Simulation summary

Calculations on La₄As₃F (space group Cmmm) with r2SCAN+rVV10 yield a nearest neighbours (La–F) of 2.95 Å and a nearest neighbours (La–As) of 2.99 Å.

With HSE06 hybrid DFT, we obtain for CeZr2GeO8 (space group I-42m) a calculated band gap of 3.5 eV.

With r2SCAN meta-GGA, we obtain for a neutral O vacancy (V_{O}) in Ag₃Bi₄O₁₂ (space group Im3̄) (O-rich) a formation energy of 0.6 eV.

With r2SCAN meta-GGA, we obtain for NaBCl4 (space group I-42m) a mean Bader basin volume (Na) of 10.4 Å³, a mean Bader basin volume (B) of 2.5 Å³ and a mean Bader basin volume (Cl) of 31.7 Å³.

With r2SCAN meta-GGA, we obtain for YIr2 on ZnO(10-10) an interface energy of -0.83 J/m².

Calculations on Zn₂FeWO₆ (space group P1) with r2SCAN+U yield an energy above hull of 64 meV/atom and a density of 7.11 g/cm³.

With DFT (PBEsol), we obtain for CoAuAl (space group F4̄3m) (remark: not the ground state) a net magnetic moment of 0.5 μB per atom.

Calculations on PbZrO4 (space group P2/c) (temperature: 300, grain: 20) with r2SCAN meta-GGA yield a lattice thermal conductivity in its best direction at 300 K by the Boltzmann equation in r2SCAN of 10.34 W/(m K), a mean lattice thermal conductivity with one isotope of each element at 300 K by the Boltzmann equation in r2SCAN of 9.01 W/(m K), a share of the heat-carrying phonons' scattering that is by four-phonon collisions at 300 K by the Boltzmann equation in r2SCAN of 3.4 %, a free path beyond which half of the heat is carried at 300 K by the Boltzmann equation in r2SCAN of 49.2 nm, a lattice thermal conductivity along a at 300 K by the Boltzmann equation in r2SCAN of 9.69 W/(m K) and a lattice thermal conductivity along b at 300 K by the Boltzmann equation in r2SCAN of 6.97 W/(m K).

Calculations on the P6̄m2 WC (101̄0)/I4₁/amd Mo₂N (001) interface with r2SCAN+rVV10 yield a work of separation of 4.35 J/m², a shortest distance across of 2.00 Å and a contact potential of 1.80 eV.

With r2SCAN+rVV10, we obtain for K₂Ba₃Cu₂Sb₂S₁₀ (space group C2/m) an elastic constant (C11) of 56.3 GPa, an elastic constant (C12) of 23.9 GPa, an elastic constant (C13) of 23.8 GPa, an elastic constant (C22) of 54.8 GPa, an elastic constant (C23) of 26.5 GPa and an elastic constant (C33) of 62.6 GPa.

Calculations on Cs₂OsS₄ (space group P2₁/m) with r2SCAN+rVV10 yield a mean electron effective mass of 5.40 electron masses.

Calculations on RbLaI4 (space group C2/c) with r2SCAN+rVV10 yield an energy above hull of 113 meV/atom, a cohesive energy of 3.48 eV/atom, a density of 3.44 g/cm³ and a formation energy with spin-orbit coupling of -1.651 eV/atom.

With r2SCAN+rVV10, we obtain for Y4CICl4 (space group C2/m) a states at Fermi level with spin-orbit coupling of 0.40 per eV per atom.

Calculations on Ba3InS4Cl (space group I4/mcm) with r2SCAN+rVV10 yield a formation energy of -2.1 eV per atom.

Calculations on NbSbSe4 (space group C2/m) with r2SCAN+rVV10 yield an elastic constant (C46) of -13.1 GPa.

With r2SCAN with HSE06 band edges, we obtain for a Se substitutional on Br (Se_{Br}) in Cu₃P₄S₃Br₃ (space group Pnma) (Wyckoff 8d, x = 0.2, y = 0.05, z = 0.84, at equilibrium with the competing phases the host would decompose into) (remark: further charges may be stable) a formation energy with Fermi level at valence band top (charge 0) of 0.85 eV and a formation energy with Fermi level at valence band top (charge -1) of 2.16 eV.

With HISS+SOC, we obtain for Ti2Mo8AlNi (space group P-1) a calculated band gap of 0.0 eV.

With r2SCAN meta-GGA, we obtain for Nb₃AuGa (space group P2₁3) an electrons per atom (filled shells, Ga 4p) of 2.5 and a band centre from the Fermi level (filled shells, Ga 4p) of -3.43 eV.

In experiments on YOF (orthorhombic), the refractive index is 1.76 (at 589 nm). With HSE06 hybrid DFT, we obtain for yttrium oxyfluoride (YOF) (space group Pbca) an electronic permittivity of 3.12, a refractive index of 1.77, a birefringence of 0.034, a reflectance below the gap of 0.077 and an electronic polarisability of 3.90 Å³ per formula unit.

Calculations on ordered In₀.₈Ga₀.₂As (space group I4̄) with PET-OMat-S (machine-learned potential) yield a shear modulus (Hill average) of 27.07 GPa, a Young's modulus (Hill average) of 68.85 GPa, an elastic constant C11 of 80.22 GPa, an elastic constant C12 of 31.84 GPa, an elastic constant C13 of 38.38 GPa and an elastic constant C33 of 74.99 GPa.

With r2SCAN meta-GGA, we obtain for Zr₈C₅O₄ (space group Immm) a density of 6.33 g/cm³, an energy above competing phases of 33 meV/atom, a cohesive energy of 7.52 eV/atom and a states at Fermi level of 0.15 per eV per atom.

With DFT (PBEsol), we obtain for Be₂Zn₃S₃Te₂ (space group R3m) a hole mass (harmonic mean over directions) of 0.285 m_e.

With r2SCAN+rVV10, we obtain for the I4̄2d CuAlSe₂ (110)/F4̄3m AlP (110) interface a work of separation of 1.72 J/m², a shortest distance across of 2.21 Å and an interface dipole of -0.01 eV.

Calculations on ordered Ga₀.₇₅Al₀.₂₅P (space group I4̄2m) with r2SCAN meta-GGA yield a volume of 20 Å³ per atom.